Calculated properties

| compound | symmetry | system | theory | ΔE$_f$ without atomic relaxation [eV] |
|---|---|---|---|---|
| Y$_4$ScRu$_5$ | P4/mmm, tetragonal | neutral Y vacancy (V$_{\mathrm{Y}}$), site 2g at 0 0 0.19, Y-rich | r2SCAN meta-GGA | 5.20 |